Crystal	Space group	System	Functional	Result
BeZn2Te3	P3m1	at 1.5 GPa	HSE	calculated direct gap Eg,dir 2.811 eV
C10H11N3O4	P-1	-	r²SCAN+rVV10	n-type DOS effective mass 10 m₀; effective DOS Nc (T = 300 K) 8e+20 cm⁻³; ΔE to next CB 0.00 eV; hole effective mass mh* 13 m₀; DOS effective mass m*_DOS (holes) 9.8 m₀; hole effective density of states (Nv) at 300 K 7.7e+20 cm⁻³